Computed values

As3Ga2In4Sb3 (Cm) by DFT-PBEsol -> cell volume 705.0 Å³, number of formula units Z 2
Ga2AlAs3 (I-4m2) by GFN1-xTB (tight binding) -> conventional cell volume (12 atoms) 278.6 Å³
Ge5Se6 (C2/m) by r2SCAN+rVV10 -> volume of the conventional unit cell 490.2 Å³, number of atoms in the cell 22
CHfZr (Pmn21) by DFT (LDA) -> volume of the unit cell 95.91 Å³, number of formula units Z 2, volume per atom 15.99 Å³
Cu10O29W8 (C2/m) by DFT-HSE06 -> cell volume V 1275 Å³, number of atoms in the cell 94
Al3N4Y (R-3m) by PET-OMAD-S+D3(BJ) (machine-learned potential) -> unit cell volume (hexagonal axes, Z = 3) 228.7 Å³
PdPtSb4 (P4/mmm) by DFT-r2SCAN -> unit cell volume 143.4 Å³, number of atoms in the cell 6
IrNaS2 (P-3m1) by HISS -> cell volume V (4 atoms) 71.13 Å³